Computed values

According to DFT (r2SCAN), the (10-11) surface of ZrNiAl in P-62m has a ΔE_CO* (r2SCAN) of -3.15 eV.

At the DFT (r2SCAN) level, a (001) slab of ZrNiBC in P4/nmm, no. 129 shows a ΔE_CO* (r2SCAN) of -1.17 eV.